First-principles data

MgRh2BiO6 [R3, #146], neutral Rh_Bi, supercell of 40 atoms by DFT-r2SCAN => mean outward shift of the defect site's first shell of neighbours -0.168 Å, largest shift of a host atom 0.287 Å
CuAsO4 [C2/c, #15], neutral v_Cu, supercell of 36 atoms by DFT-HSE06 => mean outward shift of the defect site's first shell of neighbours -0.166 Å, largest shift of a host atom 0.544 Å